Q: What does r2SCAN+rVV10 give for the 119Sn Mössbauer spectrum of Y<sub>4</sub>SnS<sub>2</sub> (yttrium tin sulfide) (Cmcm)?
A: The δ(Sn) relative to CaSnO<sub>3</sub> or SnO<sub>2</sub> is 1.80 mm/s, the Sn quadrupole splitting is 1.10 mm/s, the principal component of the electric field gradient at the tin site is -12.7 ×10²¹ V/m² and the electric field gradient asymmetry η at the tin nucleus is 0.50.

Task: estimate the DFT (r2SCAN) result for the 119Sn Mössbauer spectrum of Pd<sub>6</sub>Sn<sub>2</sub>P (palladium tin phosphide) (P-62m).
Answer: δ(Sn) relative to CaSnO<sub>3</sub> or SnO<sub>2</sub> 1.62 mm/s, Sn quadrupole splitting -0.87 mm/s, principal component of the electric field gradient at the tin site 10.4 ×10²¹ V/m² and electric field gradient asymmetry η at the tin nucleus 0.00

Q: What does DFT (r2SCAN) give for the 119Sn Mössbauer spectrum of Pd6AuSn2 (C2/m)?
A: The δ(Sn) relative to CaSnO<sub>3</sub> or SnO<sub>2</sub> is 1.53 mm/s, the Sn quadrupole splitting is -0.04 mm/s, the principal component of the electric field gradient at the tin site is 0.53 ×10²¹ V/m² and the electric field gradient asymmetry η at the tin nucleus is 0.35.

Q: What does DFT (r2SCAN) give for the 119Sn Mössbauer spectrum of intermetallic Ca<sub>2</sub>CuIn<sub>6</sub>Sn<sub>2</sub> (P4/mmm)?
A: The δ(Sn) relative to CaSnO<sub>3</sub> or SnO<sub>2</sub> is 2.45 mm/s, the Sn quadrupole splitting is -1.50 mm/s, the principal component of the electric field gradient at the tin site is 18.1 ×10²¹ V/m² and the electric field gradient asymmetry η at the tin nucleus is 0.00.